Simulation summary

According to r²SCAN+rVV10 with HSE06 band edges, interstitial H in V2O5 [C2/m] has a number of unpaired electrons (q = +1) of 0.00 and a number of unpaired electrons (q = 0) of 1.
At the DFT-r2SCAN level, BaLaZn4 [P6/mmm] shows a lattice constant a of 4.717 angstrom, a unit-cell edge length c of 7.910 angstrom, a theoretical density of 5.858 g cm⁻³, a nearest-neighbor distance averaged over all atoms of 2.944 angstrom and a mean interatomic distance between zinc and its 7 nearest neighbouring atoms of 2.947 angstrom.
At the r²SCAN+rVV10 level, tetragonal nickel lithium phosphide Ni₅LiP [No. 123] (+4.5% strain applied along the [110] axis) shows a mean atomic volume of 11.1 A^3/atom.
At the r²SCAN with spin-orbit coupling, self-consistent level, tetragonal intermetallic FeCoPt₂ [No. 123] shows a magnetic anisotropy energy density K calculated self-consistently with r²SCAN of 9.77 MJ/m³ and a magnetocrystalline anisotropy energy (MAE) per magnetic atom from self-consistent r²SCAN calculations of 1.664 meV.
According to DFT-r2SCAN, trigonal Sc₃YC₂Te₂ [No. 156] has a n(Te 5p) per atom summed over filled states of 4.6 and a centre of gravity of the occupied Te 5p states with respect to the Fermi energy of -3.31 eV.
According to DFT-PBEsol, tetragonal barium titanium niobium oxide Ba₂TiNbO₆ [No. 123] (shear strain of +2.25% between the [100] and [001] directions) has a density of states within about 0.2 eV of the Fermi energy of 0.205 states/eV per atom, an energy relative to the unstrained structure of 2.107 meV per atom and a shear stress of 2.298 GPa.
According to DFT-HSE06, the (001) surface of MoAl2 [Cmcm] (9.2 Å film) has a calculated energy band gap of 0.00 eV. In the lab, bulk MoAl2 (phase not stated) shows a band gap of 0 eV (metallic, no gap).
At the r²SCAN+rVV10 level, monoclinic thallium gold oxide TlAu₃O₆ [No. 12] shows a ΔE_hull of 0.0 meV per atom, a cohesive energy of 3.49 eV/atom, a theoretical density of 10.51 g cm⁻³ and a formation energy E_f calculated with spin–orbit coupling (SOC) of -0.413 eV/atom.